r2SCAN run on tetragonal PdTa2Si2 (P4/mbm) finished: unit cell volume = 150.0 Å³, number of formula units Z = 2, volume per atom = 15.00 Å³
r2SCAN+rVV10 run on orthorhombic Pb6WO12B2 (Cmcm) finished: unit cell volume (84 atoms) = 1353 Å³, volume per atom = 16.11 Å³
PBEsol run on tetragonal AlRuMo (I4mm) finished: unit cell volume (Z = 2) = 84.12 Å³
LDA run on trigonal Nb2VCN2 (P-3m1) finished: unit cell volume (6 atoms) = 60.09 Å³
r2SCAN+U run on BaNiO2 (Cmcm) finished: unit cell volume = 277.8 Å³, number of formula units Z = 4
PBEsol run on monoclinic VHfO4 (P21/c) finished: unit cell volume = 132.2 Å³, number of formula units Z = 2
MACE-MPA-0 (machine-learned potential) run on trigonal Si2CGe (P3m1) (remark: doubtful: it relaxed to a cell whose proportions differ from the given one's by over 8%) finished: unit cell volume = 58.74 Å³, number of atoms in the cell = 4, volume per atom = 14.68 Å³
PET-OMAD-S+D3(BJ) (machine-learned potential) run on trigonal HgCd3Te4 (P3m1) finished: unit cell volume (16 atoms) = 528.9 Å³
HSE06 run on KRb2Cu3As2 (R-3m) finished: unit cell volume (hexagonal axes, 24 atoms) = 660.4 Å³
r2SCAN run on rhombohedral Rh4Sr3As4 (R3) finished: unit cell volume (hexagonal axes) = 822.0 Å³, number of atoms in the cell = 33
PET-OMat-S (machine-learned potential) run on tetragonal AuPtTi2 (P4/mmm) finished: unit cell volume = 64.89 Å³, number of atoms in the cell = 4, volume per atom = 16.22 Å³
r2SCAN+rVV10 run on C16H16Cl2N4O6 (P-1) finished: unit cell volume (44 atoms) = 453.6 Å³, volume per atom = 10.31 Å³
r2SCAN run on hexagonal InPd6Sb (P-6m2) finished: unit cell volume = 128.4 Å³, number of formula units Z = 1
r2SCAN run on rhombohedral BiMgO3 (R3) finished: unit cell volume (hexagonal axes, 30 atoms) = 378.2 Å³
rSCAN run on cubic SnRu (Pm-3m) finished: unit cell volume (Z = 1) = 32.99 Å³, volume per atom = 16.50 Å³
revPBE run on InGaAl2O6 (R3) finished: unit cell volume (hexagonal axes) = 310.5 Å³, number of atoms in the cell = 30